Within DFT-r2SCAN, CuCd2(PO4)2 (P-1) is found to have a vibrational entropy S_vib at T = 50 K of 23 J/(mol K), a vibrational entropy S_vib at T = 100 K of 75 J/(mol K), a vibrational entropy S_vib at T = 200 K of 173 J/(mol K), a vibrational entropy S_vib at T = 298 K of 252 J/(mol K), a vibrational entropy S_vib at T = 600 K of 432 J/(mol K) and a vibrational entropy S_vib at T = 1000 K of 584 J/(mol K).

Within PBEsol+DMFT, the LaRhGa (100) surface (P4/nmm) (d_slab = 4.3 Å) is found to have a Sommerfeld parameter γ of 8.403 mJ/(mol K²).

Ti4ZnBi2 (I4/mcm) was studied in DFT-r2SCAN, where its energy above the hull (EAH) equals 0.0 meV per atom, its cohesive energy of the solid equals 3.81 eV atom⁻¹, its N(EF) equals 0.62 per eV per atom, its Sommerfeld constant without mass enhancement equals 10.29 mJ/(mol K²), its mass density equals 7.92 g/cm^3 and its energy of formation including the spin-orbit interaction equals -0.245 eV atom⁻¹.

In3(PO4)2 (I-43d) was studied in DFT-r2SCAN, where its vibrational entropy S_vib at T = 50 K equals 40 J/(mol K), its vibrational entropy S_vib at T = 100 K equals 100 J/(mol K), its vibrational entropy S_vib at T = 200 K equals 203 J/(mol K), its vibrational entropy S_vib at T = 298 K equals 285 J/(mol K), its vibrational entropy S_vib at T = 600 K equals 465 J/(mol K) and its vibrational entropy S_vib at T = 1000 K equals 618 J/(mol K).

Within PBEsol+DMFT, Ta2Pd2GeSi (Pmc21) is found to have a Sommerfeld parameter γ of 7.740 mJ/(mol K²).

Within r2SCAN, quasi-harmonic to first order, at constant pressure, with the electrons' part, if any, Ru9Pd7As48 (R-3) is found to have a heat capacity at constant pressure at 300 K (r2SCAN) of 1504 J/(mol K).

Within DFT-r2SCAN, a-TiCaWSi (atomic ratio Ti:Ca:W:Si = 58:24:6:12) (remark: a learned potential made the glass; the alloy has partly unmixed) is found to have a N(EF) of 1 per eV per atom and a bare linear-in-T coefficient of the electronic specific heat of 2.9 ×10⁻⁴ k_B/K per atom.

ordered W0.25Mo0.75S2 (P-6m2) was studied in r2SCAN+rVV10, where its vibrational entropy S_vib at T = 50 K equals 3.6 J/(mol K), its vibrational entropy S_vib at T = 100 K equals 13.8 J/(mol K), its vibrational entropy S_vib at T = 200 K equals 40.2 J/(mol K), its vibrational entropy S_vib at T = 298 K equals 63.0 J/(mol K), its vibrational entropy S_vib at T = 600 K equals 110.4 J/(mol K) and its vibrational entropy S_vib at T = 1000 K equals 147.6 J/(mol K).

Ir2Ge3 (R-3c) was studied in DFT-r2SCAN, where its energy above the hull (EAH) equals 79 meV per atom, its cohesive energy of the solid equals 5.42 eV atom⁻¹, its N(EF) equals 0.61 per eV per atom, its Sommerfeld constant without mass enhancement equals 7.20 mJ/(mol K²), its mass density equals 11.11 g/cm^3 and its energy of formation including the spin-orbit interaction equals -0.230 eV atom⁻¹.

Within DFT-r2SCAN, Y6Rh2O (P21/c) is found to have an energy above the hull (EAH) of 27 meV per atom, a cohesive energy of the solid of 5.42 eV atom⁻¹, a N(EF) of 0.70 per eV per atom, a Sommerfeld constant without mass enhancement of 14.94 mJ/(mol K²) and a mass density of 5.91 g/cm^3.

LaMn2Al9 (P6/mmm) was studied in DFT-r2SCAN, where its energy above the hull (EAH) equals 79 meV per atom, its cohesive energy of the solid equals 3.79 eV atom⁻¹, its N(EF) equals 0.33 per eV per atom, its Sommerfeld constant without mass enhancement equals 9.2 mJ/(mol K²) and its mass density equals 3.81 g/cm^3.

Within r2SCAN+rVV10, In2AsP (P-4m2) is found to have an isochoric heat capacity CV at T = 50 K of 32.8 J/(mol K), an isochoric heat capacity CV at T = 100 K of 60.4 J/(mol K), an isochoric heat capacity CV at T = 200 K of 85.2 J/(mol K), an isochoric heat capacity CV at T = 298 K of 92.4 J/(mol K), an isochoric heat capacity CV at T = 600 K of 98.0 J/(mol K) and an isochoric heat capacity CV at T = 1000 K of 99.2 J/(mol K).

Within PBEsol+DMFT, Ni3Pt2Ag (Cm) (fixed Ru3Pt2Ag cell) is found to have a Sommerfeld parameter γ of 84.06 mJ/(mol K²).

Ti4FeRu (Amm2) was studied in DFT-r2SCAN, where its energy above the hull (EAH) equals 28 meV per atom, its cohesive energy of the solid equals 5.29 eV atom⁻¹, its N(EF) equals 0.72 per eV per atom, its Sommerfeld constant without mass enhancement equals 10.26 mJ/(mol K²) and its mass density equals 6.51 g/cm^3.

SrPtAsO6 (P312) was studied in DFT-r2SCAN, where its energy above the hull (EAH) equals 61 meV per atom, its cohesive energy of the solid equals 4.59 eV atom⁻¹, its N(EF) equals 0.35 per eV per atom, its Sommerfeld constant without mass enhancement equals 7.38 mJ/(mol K²), its mass density equals 6.27 g/cm^3 and its energy of formation including the spin-orbit interaction equals -1.557 eV atom⁻¹.

Within DFT-r2SCAN, CaCu2O3 (Pmmn) is found to have an isochoric heat capacity CV at T = 50 K of 19.8 J/(mol K), an isochoric heat capacity CV at T = 100 K of 54.6 J/(mol K), an isochoric heat capacity CV at T = 200 K of 100.8 J/(mol K), an isochoric heat capacity CV at T = 298 K of 121.8 J/(mol K), an isochoric heat capacity CV at T = 600 K of 141.6 J/(mol K) and an isochoric heat capacity CV at T = 1000 K of 146.4 J/(mol K).

Within PBEsol+DMFT, CoTeI (Pmmn) is found to have a Sommerfeld parameter γ of 3.660 mJ/(mol K²).

Within DFT-r2SCAN, Sc2TiNi2 (P4/mbm) is found to have an energy above the hull (EAH) of 76 meV per atom, a cohesive energy of the solid of 4.73 eV atom⁻¹, a N(EF) of 0.99 per eV per atom, a Sommerfeld constant without mass enhancement of 11.70 mJ/(mol K²) and a mass density of 5.08 g/cm^3.

As measured, Cu3Sn (phase not stated) has a density of 8.9 g/cm³ (298 K) and a formation enthalpy of -0.0867 eV/atom. Within DFT-r2SCAN, Cu3Sn (I4/mmm) is found to have an energy above the hull (EAH) of 68 meV per atom, a cohesive energy of the solid of 3.67 eV atom⁻¹, a N(EF) of 0.22 per eV per atom, a Sommerfeld constant without mass enhancement of 2.08 mJ/(mol K²), a mass density of 9.17 g/cm^3 and an energy of formation including the spin-orbit interaction of 0.069 eV atom⁻¹.

Within DFT-r2SCAN, Sr2Pt3Si5 (Ibam) is found to have an energy above the hull (EAH) of 0.0 meV per atom, a cohesive energy of the solid of 5.24 eV atom⁻¹, a N(EF) of 0.28 per eV per atom, a Sommerfeld constant without mass enhancement of 6.6 mJ/(mol K²), a mass density of 8.25 g/cm^3 and an energy of formation including the spin-orbit interaction of -0.839 eV atom⁻¹.

Rb3V2Br9 (P63/mmc) was studied in r2SCAN+U+rVV10, where its isochoric heat capacity CV at T = 50 K equals 195 J/(mol K), its isochoric heat capacity CV at T = 100 K equals 279 J/(mol K), its isochoric heat capacity CV at T = 200 K equals 326 J/(mol K), its isochoric heat capacity CV at T = 298 K equals 337 J/(mol K), its isochoric heat capacity CV at T = 600 K equals 346 J/(mol K) and its isochoric heat capacity CV at T = 1000 K equals 349 J/(mol K).

FeCdGa5 (Ama2) was studied in PBEsol+DMFT, where its Sommerfeld parameter γ equals 7.917 mJ/(mol K²).

Within DFT-r2SCAN, ScTiP (Pnma) is found to have an energy above the hull (EAH) of 24 meV per atom, a cohesive energy of the solid of 5.25 eV atom⁻¹, a N(EF) of 0.46 per eV per atom, a Sommerfeld constant without mass enhancement of 3.27 mJ/(mol K²) and a mass density of 4.11 g/cm^3.

Within r2SCAN+U, CuFeAsO6 (C2/c) is found to have a vibrational entropy S_vib at T = 50 K of 6.3 J/(mol K), a vibrational entropy S_vib at T = 100 K of 27.9 J/(mol K), a vibrational entropy S_vib at T = 200 K of 84.6 J/(mol K), a vibrational entropy S_vib at T = 298 K of 140.4 J/(mol K), a vibrational entropy S_vib at T = 600 K of 270.0 J/(mol K) and a vibrational entropy S_vib at T = 1000 K of 378.0 J/(mol K).

Within DFT-r2SCAN, CuAuAl4 (P4/mmm) is found to have an energy above the hull (EAH) of 5 meV per atom, a cohesive energy of the solid of 3.96 eV atom⁻¹, a N(EF) of 0.27 per eV per atom, a Sommerfeld constant without mass enhancement of 3.84 mJ/(mol K²), a mass density of 6.03 g/cm^3 and an energy of formation including the spin-orbit interaction of -0.364 eV atom⁻¹.

Within DFT-r2SCAN, Zr6RhPt (I4/mmm) is found to have an energy above the hull (EAH) of 43 meV per atom, a cohesive energy of the solid of 6.15 eV atom⁻¹, a N(EF) of 0.77 per eV per atom, a Sommerfeld constant without mass enhancement of 14.48 mJ/(mol K²), a mass density of 8.58 g/cm^3 and an energy of formation including the spin-orbit interaction of -0.490 eV atom⁻¹.

Within DFT-r2SCAN, MgMnPt2 (I4/mmm) is found to have an energy above the hull (EAH) of 27 meV per atom, a cohesive energy of the solid of 4.88 eV atom⁻¹, a N(EF) of 0.19 per eV per atom, a Sommerfeld constant without mass enhancement of 1.76 mJ/(mol K²), a mass density of 12.87 g/cm^3 and an energy of formation including the spin-orbit interaction of -0.778 eV atom⁻¹.

Pt5PdCu6 (P2/m) was studied in PBEsol+DMFT, where its Sommerfeld parameter γ equals 25.44 mJ/(mol K²).

RhPd4Ni4 (I4/mmm) was studied in PBEsol+DMFT, where its Sommerfeld parameter γ equals 103.77 mJ/(mol K²).

ordered BaTe0.5S0.5 (R-3m) was studied in r2SCAN+rVV10, where its vibrational entropy S_vib at T = 50 K equals 15.4 J/(mol K), its vibrational entropy S_vib at T = 100 K equals 39.0 J/(mol K), its vibrational entropy S_vib at T = 200 K equals 69.8 J/(mol K), its vibrational entropy S_vib at T = 298 K equals 89.0 J/(mol K), its vibrational entropy S_vib at T = 600 K equals 123.4 J/(mol K) and its vibrational entropy S_vib at T = 1000 K equals 148.8 J/(mol K).

CaEuAu2Ge2 (Imm2) was studied in DFT-r2SCAN, where its energy above the hull (EAH) equals 7 meV per atom, its cohesive energy of the solid equals 3.94 eV atom⁻¹, its N(EF) equals 0.35 per eV per atom, its Sommerfeld constant without mass enhancement equals 5.04 mJ/(mol K²), its mass density equals 9.34 g/cm^3 and its energy of formation including the spin-orbit interaction equals -0.809 eV atom⁻¹.

Ba8Au3Si43 (R32) was studied in DFT-r2SCAN, where its energy above the hull (EAH) equals 25 meV per atom, its cohesive energy of the solid equals 4.45 eV atom⁻¹, its N(EF) equals 0.37 per eV per atom, its Sommerfeld constant without mass enhancement equals 47.5 mJ/(mol K²), its mass density equals 4.27 g/cm^3 and its energy of formation including the spin-orbit interaction equals -0.251 eV atom⁻¹.